DFT results

Calculations on UBi2O6 (uranium bismuth oxide) (P-3m1, #164) (under biaxial strain of +0.5% in the (0001) plane) with GGA-PBEsol yield a calculated energy band gap of 1.36 eV.
Calculations on hole transport in BaAgAlF6 (barium silver aluminum fluoride) (P312, #149) with r²SCAN+SOC (remark: The holes are so heavy that they may hop rather than move in bands, which the calculation assumes) yield a thermoelectric power at 300 K and a carrier density of 1e+18 cm⁻³ of 815 μV/K, a thermoelectric power at 300 K and a carrier density of 1e+19 cm⁻³ of 617 μV/K, a thermoelectric power at 300 K and a carrier density of 1e+20 cm⁻³ of 418 μV/K and a thermoelectric power at 300 K and a carrier density of 1e+21 cm⁻³ of 220 μV/K.
Calculations on TiNbC (titanium niobium carbide) (R-3m, #166) with r²SCAN yield a principal component of the electric field gradient at the titanium site of 1.40 ×10²¹ V/m², a Ti quadrupolar asymmetry parameter ηQ of 0.00, a magnitude of CQ(Ti) of 8.37 MHz, a max. NQR freq. (Ti) of 1.79 MHz, a principal component of the electric field gradient at the niobium site of -1.52 ×10²¹ V/m² and a Nb quadrupolar asymmetry parameter ηQ of 0.00.
Calculations on Rb2GeBr3Cl2I (P1, #1) with HSE yield a reflectance R at λ = 589 nm of 12.32 %, a RI at 589 nm of 1.986, a k (589 nm) of 0.379, a RI at 193 nm of 2.274 and a k (193 nm) of 0.933.
Calculations on Ga5As3Se3 (Pmm2) with r²SCAN+rVV10 yield a Ga phonon band center of 177 cm^-1, an As phonon band center of 191 cm^-1 and a Se phonon band center of 147 cm^-1.
With r²SCAN, we obtain for CaPtSi3 (calcium platinum silicide) (I4mm, #107) a temperature coefficient of resistance (TCR) at 300 K of 0.39 % per K, a volume resistivity at 77 K of 2.9 micro-ohm cm, a 8 nm wire resistivity at 300 K along the best of three axes of 39 micro-ohm cm, a current-weighted carrier mean free path ℓ (300 K) of 7.8 nm, a transport relaxation time τtr (Drude model, 300 K) of 9.0 fs and an electron thermal conductivity ke at 300 K (WF law) of 31 W/mK.
Calculations on Cu2GaBS4 (I-4) with LDA yield a harmonic mean of the directional hole effective masses of 0.856 m_0 and an E_mix (ref. CuBS2 and CuGaS2, both I-42d) of 10.07 meV atom⁻¹.
With HSE, we obtain for Ga3AlSbAs3 (Pmm2) a calculated energy band gap of 1.06 eV.
With r²SCAN, we obtain for TiMo7 intermetallic (Im-3m, #229) a shear elastic modulus of 110 GPa and a Young's modulus (Y) of 289 GPa.
Calculations on Ta3N5 (tantalum nitride) (Cmcm, #63) with r²SCAN yield an αe of 0.848, an Eb (electron polaron) of 72 meV, an e⁻ polaron eff. mass of 0.58 m_0, a hole Fröhlich coupling constant of 0.816, a hole-polaron binding energy Eb of 70 meV and a polaron-renormalised hole mass of 0.69 m_0.
Calculations on holes in YSnF7 (P21/c) with HSE06+SOC (remark: The holes are so heavy that they may hop rather than move in bands, which the calculation assumes) yield a max. power factor/τ (T = 300 K) of 2.6 ×10¹⁰ W/(m K² s), a max. power factor/τ (T = 600 K) of 2.4 ×10¹⁰ W/(m K² s) and a max. power factor/τ (T = 900 K) of 2.7 ×10¹⁰ W/(m K² s).
With r²SCAN with HSE06 band edges, we obtain for S_{As} in AuAsOS (P21, #4) (2a site (0.03, 0.75, 0.59), most favorable growth conditions for the defect) a formation energy in the +1 charge state with the Fermi level at the valence band maximum of 0.48 eV, a formation energy in the 0 charge state with the Fermi level at the valence band maximum of 1.91 eV and a formation energy in the -1 charge state with the Fermi level at the valence band maximum of 3.72 eV.
Calculations on Zr2Ni12P7 (zirconium nickel phosphide) (P-6, #174) with r²SCAN yield an average net Bader charge per Zr atom of 1.71 e, an average net Bader charge per Ni atom of 0.10 e and an average net Bader charge per P atom of -0.66 e.
Calculations on BaPt2SnBi intermetallic (P21/m, #11) with r²SCAN+rVV10 yield a DOS at EF with SOC of 0.46 per eV per atom.
With r²SCAN, we obtain for Ba2IrIn6 intermetallic (P-3m1, #164) a DOS at EF with SOC of 0.51 per eV per atom.
Calculations on Na4Li2WNiAs4 (I222) with r²SCAN+rVV10 yield a magnetic moment per atom of 0.00 μB/atom.
Calculations on CrPt2Sn4 intermetallic (R-3m, #166) with r²SCAN yield a DOS at EF with SOC of 0.34 per eV per atom.
With r²SCAN, we obtain for Sr2PdAl6 intermetallic (P-3m1, #164) a CIELAB lightness L* of 82, a redness (a*) of 2, a yellowness (b*) of 1 and a CIE 1976 a,b chroma of 2.
With r²SCAN, we obtain for CsSbSe2 (P-3m1, #164) a magnetic moment per atom of 0.00 μB/atom.
With GGA-PBEsol, we obtain for ZnIn2Se4 (I-4) a lowest zone-center optical phonon frequency (negative if imaginary) of 64.85 cm^-1, an isotropic average of the lattice thermal conductivity tensor at 300 K of 4.072 W/mK, a phonon thermal conductivity perpendicular to the c-axis at 300 K of 3.836 W/mK, a lattice thermal conductivity in the c direction at 300 K of 4.544 W/mK and a directionally averaged lattice thermal conductivity at 300 K without isotope scattering of 4.130 W/mK.
Calculations on Er4Pb2C (erbium lead carbide) (I4/mmm, #139) with r²SCAN yield an E_f of -0.76 eV atom⁻¹.
Calculations on Sc6Mn3Al2GaC3 (C2/m, #12) with PET-OMat-S (machine-learned potential) yield a G_VRH of 82.94 GPa, a VRH Young's modulus of 204.7 GPa, a frequency of the highest optical mode at Γ in the computed cell of 776.0 cm^-1, an E_mix (ref. Sc2MnGaC and Sc2MnAlC, both P4/mmm) of -0.724 meV atom⁻¹, a Poisson's ratio νH in the Hill approximation of 0.234 and a polycrystalline longitudinal sound velocity of 7.461 km s⁻¹.
Calculations on W2N (tungsten nitride) (P63/mmc, #194) with r²SCAN yield an incompressibility of 375 GPa.
With r²SCAN, we obtain for NaAgZr2F11 (sodium silver zirconium fluoride) (P-1, #2) a hole effective density of states (Nv) at 300 K of 1.3e+21 per cm³, a splitting between the top valence band and the next same-spin band of 0.90 eV and an energy distance to the opposite-spin VBM of 0.21 eV.